Computed values

tetragonal Zr8NiPdGa2 (space group P422) | DFT-HSE06 | formation energy -0.44 eV per atom
orthorhombic SrNi2PH (space group Cmcm) | DFT-r2SCAN | formation energy -0.67 eV per atom
monoclinic NbWSe4 (space group Cm) | BEEF-vdW | formation energy -0.56 eV per atom
orthorhombic Th2RuB10 (space group Pbam) | DFT-r2SCAN | formation energy -0.64 eV per atom
tetragonal Sr8GeBi5 (space group I-4) | r²SCAN+rVV10 | formation energy -0.98 eV per atom
monoclinic Zn2P2S6 (space group C2/m) | r²SCAN+rVV10 | formation energy -0.53 eV per atom
orthorhombic NbZrTa2N4 (space group Pmm2) | MACE-MPA-0 (machine-learned potential) | formation energy -1.25 eV per atom
trigonal InCu5 (space group P-3m1) | DFT (LDA) (remark: doubtful: it includes the strain energy of another functional's geometry) | formation energy 0.28 eV per atom
trigonal Cs2LiFeH6 (space group P-3m1) | DFT-r2SCAN | formation energy -0.28 eV per atom
δ-Ni2Al3 | optPBE-vdW | formation energy -0.63 eV per atom; vs experiment: formation enthalpy -283 kJ/mol, or -0.586 eV/atom (δ, 298 K)
cubic VW3 (space group Fm-3m) | DFT-r2SCAN | formation energy -0.09 eV per atom
strontianite (SrCO3) (space group Pnma) | PET-MAD (a learned potential that was trained on r²SCAN), at its own relaxed structure and not DFT's | formation energy -2.47 eV per atom; vs experiment: formation enthalpy -1220.1 kJ/mol, or -2.5291 eV/atom (298 K)